First-principles data

Calculations on ZrAl3(001)/BeAl2O4(010) with r2SCAN+rVV10 (remark: this method failed a lab check: work of separation) yield a work of separation (WoS) of 1.51 J m-2.

Calculations on HfN(100)/CuInO2(01-12) with r2SCAN+rVV10 (remark: this method failed a lab check: work of separation) yield a work of separation (WoS) of 2.14 J m-2.